r2SCAN with HSE06 band edges gives a mercury vacancy (V(Hg)) in CdHgO2 (R-3m) (μ_i fixed by the host's decomposition phases) (remark: further charges may be stable) a formation energy with Fermi level in mid gap of 1.93 eV.

r2SCAN meta-GGA predicts that DyAl (Pbcm) has a states at the Fermi level of 0.54 per eV per atom.

DFT-LDA predicts that Pd2YAl (P4/mmm) has a volume of 16.7 Å³/atom.

r2SCAN meta-GGA predicts that Al3FeSc4 (P4/mmm) (remark: the magnetic order is undecided) has a net magnetic moment of 0.13 μB/atom.

HSE06 hybrid DFT predicts that SrCoF4 (P21) has a sizes of the largest moments within atomic spheres (Co) of 2.63 μB.

r2SCAN+rVV10 predicts that La2Te2S (Cmc21) has an elastic constant (C11) of 85.5 GPa, an elastic constant (C12) of 41.6 GPa, an elastic constant (C13) of 37.4 GPa, an elastic constant (C22) of 75.6 GPa, an elastic constant (C23) of 41.9 GPa and an elastic constant (C33) of 62.0 GPa.

r2SCAN meta-GGA predicts that Zn2Zr4S (C2/m) has a resistivity times mean free path along worst axis of 20.2 ×10⁻¹⁶ Ω m².

HSE06 hybrid DFT predicts that half-doped lanthanum strontium manganite (Imm2) has a sizes of the largest moments within atomic spheres (Mn) of 3.12 μB.

r2SCAN+rVV10 gives C16H40As2N2Se6 (P-1) an electrons per atom (filled shells, C 2p) of 3.0, a band centre from the valence band top (filled shells, C 2p) of -5.95 eV, an electrons per atom (filled shells, H 1s) of 0.6, a band centre from the valence band top (filled shells, H 1s) of -5.91 eV, an electrons per atom (filled shells, As 4s) of 1.8 and a band centre from the valence band top (filled shells, As 4s) of -10.17 eV.

Boltzmann equation in r2SCAN gives MnZn2O3 (Cmc21) (temperature: 300) a mean width of the phonons, as a share of their frequency, at 300 K by the Boltzmann equation in r2SCAN of 1.03 % and a share of the lattice thermal conductivity that is tunnelling between modes at 300 K by the Boltzmann equation in r2SCAN of 2.02 %.

PET-OMat-S (machine-learned potential) predicts that AuAgMg2Ba (I4mm) has a formation energy of -0.44 eV/atom.

r2SCAN with HSE06 band edges gives an oxygen vacancy (V(O)) in SrZrP2O8 (P-1) (atomic position 2i: 0.31, 0.9, 0.58) (remark: further charges may be stable) an emission width at 300 K (electron capture at charge +1) of 0.90 eV.

r2SCAN+rVV10 gives amorphous Si:H (34 at.% H, ρ = 1.916 g/cm³) (remark: a learned potential made the glass) a Young's modulus of 61.977 GPa, a mean coordination of 3.988, a mean bond length of 2.346 Å, a formation energy of 0.201 eV/atom and a pressure of 1.005 GPa.

r2SCAN meta-GGA gives In2Sc6ON (Fm-3m) a states at the Fermi level per eV per atom of its element (Sc 3d) of 0.90, a states at the Fermi level per eV per atom of its element (In 5s) of 0.00, a states at the Fermi level per eV per atom of its element (In 5p) of 0.010, a states at the Fermi level per eV per atom of its element (O 2p) of 0.036 and a states at the Fermi level per eV per atom of its element (N 2p) of 0.019.

r2SCAN meta-GGA gives Zr2HfN3 (P-3m1) a states at Fermi level with spin-orbit coupling of 0.32 per eV per atom and a cohesive energy with spin-orbit coupling of 7.18 eV/atom.

WC gives scandium oxysulphide (P-3m1) a lowest optical phonon at the zone centre (negative if imaginary) of 193.7 cm⁻¹.

r2SCAN meta-GGA predicts that Sc2Pt4AlSi3 (P-4m2) has a field gradient Vzz (Sc) of 2.66 ×10²¹ V/m², a field gradient's asymmetry (Sc) of 0.35, a quadrupole coupling size (Sc) of 14.1 MHz, a highest NQR line (Sc) of 2.99 MHz, a field gradient Vzz (Al) of -1.11 ×10²¹ V/m² and a field gradient's asymmetry (Al) of 0.00.

r2SCAN meta-GGA gives Ag2Mg2Y (I4/mmm) an interband ε2 (3 eV) of 5.6 and an interband ε2 (5 eV) of 3.5.

HSE06 hybrid DFT predicts that P 2p3/2 core-level photoemission in zinc-blende gallium monophosphide (F-43m) has a binding energy from the valence band top of 127.98 eV.

HSE06 hybrid DFT gives free carriers (electrons) in AgTmSi (P-62m) a highest power factor over relaxation time (300 K) of 2.5 ×10¹⁰ W/(m K² s), a highest power factor over relaxation time (600 K) of 6.5 ×10¹⁰ W/(m K² s) and a highest power factor over relaxation time (900 K) of 10 ×10¹⁰ W/(m K² s).

r2SCAN shifted to the HSE06 gap gives gamma-uranic oxide (I41/amd) a refractive index at long wavelengths of 2.09, an electronic permittivity of 4.36, a refractive index at 589 nm of 2.15, a birefringence at long wavelengths of 0.000, a birefringence at 589 nm of 0.004 and a Abbe number of 22.

r2SCAN+rVV10 gives La6AsP3S2 (C2/m) a states at the Fermi level of 0.31 per eV per atom.

r2SCAN meta-GGA gives La2Mg3Ag (Pmm2) a colour CIELAB (L*) of 86, a colour CIELAB (a*) of -2, a colour CIELAB (b*) of 8 and a colour CIELAB (C*) of 9.

r2SCAN meta-GGA gives VNbMnSe4 (Cm) an elastic constant (C44) of 50.3 GPa, an elastic constant (C55) of 36.4 GPa, an elastic constant (C66) of 27.9 GPa, an elastic constant (C15) of -8.3 GPa, an elastic constant (C25) of 8.9 GPa and an elastic constant (C35) of -2.5 GPa.